PET-MAD-S 1.6+D3(BJ) (machine-learned potential) gives MgZn2S2Te (P3m1, No. 156) a unit cell volume of 138.6 Å³ and a number of atoms in the cell of 6.
GGA-PBE predicts that TaCo3B2 (P6/mmm, No. 191) has a unit cell volume (Z = 1) of 59.28 Å³.
r²SCAN predicts that Sc4RhCu2Al (R-3m, No. 166) has a unit cell volume (hexagonal axes) of 420.7 Å³, a number of atoms in the cell of 24 and a volume per atom of 17.53 Å³.
r²SCAN+SOC gives BaScAs (P4/nmm, No. 129) a unit cell volume (Z = 2) of 203.4 Å³ and a volume per atom of 33.89 Å³.